At the r2SCAN+rVV10 level, BaMg2Sb2 [P-3m1] shows an electron density-of-states effective mass of 1.3 m_0, an effective density of states for electrons at room temperature of 3.6e+19 per cm³, a CB1–CB2 separation of 1.44 eV, a mh of 0.48 m_0, a DOS effective mass m*_DOS (holes) of 0.98 m_0 and an effective density of states for holes at room temperature of 2.4e+19 per cm³.